According to LAK, hexagonal NaCaP in P-62m has a magnetic moment of 0.00 μB per atom.

At the r2SCAN meta-GGA level, tetragonal V2FePtN in P4/mmm shows a magnetic moment of 0.17 μB per atom.